Simulation summary

| compound | space group | functional | remark | result |
|---|---|---|---|---|
| GeO | P2_12_12_1 | r2SCAN | signs depend on the cell's orientation | piezoelectric matrix element e14 (stress-charge form) -0.15 C/m²; piezoelectric matrix element e25 (stress-charge form) -0.48 C/m²; piezoelectric matrix element e36 (stress-charge form) -0.09 C/m² |
| rocksalt DySe | - | r2SCAN | - | Fermi-level DOS projected onto Dy 5d orbitals (per eV per Dy atom) 0.77; Fermi-level DOS projected onto Se 4p orbitals (per eV per Se atom) 0.078 |
| GaAu2NiO4 | P-3m1 | r2SCAN | - | Neel temperature 71 K; mean-field critical temperature 127 K; magnon energy bandwidth 138 meV; largest spin-wave velocity 29 km/s |
| Co5Mn6Cr | Cmmm | r2SCAN | - | main component Vzz of the EFG tensor at Cr -0.19 ×10²¹ V/m²; EFG asymmetry parameter η at the Cr site 0.71; magnitude of the Cr quadrupole coupling constant 0.672 MHz; position of the highest-frequency peak in the chromium NQR spectrum 0.363 MHz |